First-principles data

formula & space group & case & functional & result \\
\hline
GdB12 & Fm-3m & - & r2SCAN & reflectance (λ = 450 nm) 41 %; reflectance (λ = 550 nm) 33 %; reflectance (λ = 633 nm) 30 %; reflectance (λ = 650 nm) 29 % \\
SrAg6F8 & R-3 & +1.5% uniaxial strain parallel to [1-100] & PBEsol & wavenumber of the lowest-lying optical phonon at the Brillouin zone centre (negative if imaginary) 37.37 cm^-1 \\